Within HSE06+SOC, conduction-band electrons in GeO₆Pt₂ [C2/m, monoclinic] is found to have a maximum PF/τ at room temperature with a Seebeck coefficient of at least 100 μV/K in magnitude of 4.7 ×10¹⁰ W/(m K² s).
Within HSE06+SOC, conduction-band electrons in MgO₂Zn [P3m1, trigonal] is found to have a peak τ-scaled power factor σS²/τ at room temperature of 2.3 ×10¹⁰ W/(m K² s), a peak τ-scaled power factor σS²/τ at 600 K of 6.2 ×10¹⁰ W/(m K² s) and a peak τ-scaled power factor σS²/τ at 900 K of 11 ×10¹⁰ W/(m K² s).